{"compound": "H/OLi/SH-functionalized 3C-SiC(111) (Si face, 1/3 coverage each, ε = −3%)", "method": "DFT (PBEsol)", "remark": "counted from the hydrogen-terminated face", "surface stress increment [N/m]": -0.483}
{"compound": "InRh2Dy", "space_group": "Fm-3m", "method": "DFT (PBE)", "G [GPa]": 51.5, "Young's modulus (Y) [GPa]": 136}